Calculated properties

With HSE06, we obtain for TiPt2In (P4/mmm) a unit cell volume (4 atoms) of 66.71 Å³.

With r²SCAN, we obtain for EuCu3Fe4O12 (Im-3) a volume of the unit cell (Z = 2) of 390.0 Å³ and a volume per atom of 9.750 Å³.

Calculations on RbCr₂NTe₂ (Pmm2) with r2SCAN+rVV10 yield a unit cell volume of 136.9 Å³ and a number of atoms in the cell of 6.

Calculations on Au₄Si (I4̄2m) with GGA-PBEsol yield a volume of the unit cell (Z = 2) of 175.2 Å³.

Calculations on RuSe2 (C2/m) with HSE06+D3(BJ) yield a conventional cell volume (12 atoms) of 221.8 Å³ and a volume per atom of 18.49 Å³.

Calculations on YAu₅ (P4/mmm) with PET-OMAD-S (machine-learned potential) yield a cell volume of 111.8 Å³, a number of atoms in the cell of 6 and a volume per atom of 18.63 Å³.

With r²SCAN, we obtain for Sr₃Ni₇N₄ (Immm) a unit cell volume of 441.0 Å³ and a number of formula units Z of 2.

Calculations on InGa₆P₂Sb₅ (R3m) with GGA-PBEsol yield a unit cell volume (hexagonal axes, 42 atoms) of 1129 Å³.

With HSE12s, we obtain for La₄Zn₄Ge₂InSn (Imm2) a cell volume of 604.1 Å³ and a number of formula units Z of 2.

Calculations on VMoN₂ (R3̄m) with MACE-MPA-0 (machine-learned potential) yield a cell volume V (hexagonal axes) of 113.1 Å³ and a number of formula units Z of 3.

Calculations on SmCuAsO (P4/nmm) with HSE06 yield a conventional cell volume of 135.8 Å³, a number of atoms in the cell of 8 and a volume per atom of 16.98 Å³.

With MACE-MPA-0 (machine-learned potential), we obtain for Mg6ZrO8 (Fm-3m) a cell volume V of 653.9 Å³, a number of formula units Z of 4 and a volume per atom of 10.90 Å³.

With GGA-PBE, we obtain for hexagonal zirconium ruthenium phosphide a unit cell volume (Z = 3) of 138.3 Å³.

With r²SCAN, we obtain for Cd₇STe₆ (R3̄m) a unit cell volume (hexagonal axes, 42 atoms) of 1132 Å³.

Calculations on CsTbCdSe₃ (Cmcm) with LAK yield a cell volume V of 795.8 Å³ and a number of formula units Z of 4.

Calculations on CsBiOF₂ (Pnma) with r²SCAN yield a cell volume of 421.4 Å³ and a number of formula units Z of 4.

With r2SCAN+U, we obtain for BaCoIO₆ (P3̄1c) a volume of the unit cell of 258.3 Å³, a number of formula units Z of 2 and a volume per atom of 14.35 Å³.

Calculations on CaPdBi (F4̄3m) with MS-B86bl yield a cell volume V (12 atoms) of 313.1 Å³.

With GGA-PBEsol, we obtain for MgMnGe (P4/nmm) a volume of the unit cell of 94.45 Å³ and a number of formula units Z of 2.

With GGA-PBEsol, we obtain for Cu₃PSSe₃ (Cm) a unit-cell volume (16 atoms) of 307.3 Å³.

With r²SCAN, we obtain for LiMo₂SbO₈ (C2/c) a conventional cell volume of 585.6 Å³ and a number of formula units Z of 4.

With GGA-PBEsol, we obtain for molybdenum pentoxide (Cmmm) a unit-cell volume (Z = 2) of 181.0 Å³ and a volume per atom of 12.93 Å³.

Calculations on Pb₂CuMgO₄ (P4/mmm) with LDA yield a cell volume (8 atoms) of 120.0 Å³.

Calculations on Fr₂KScI₆ (Fm3̄m) with r²SCAN yield a volume of the unit cell of 1930 Å³ and a number of atoms in the cell of 40.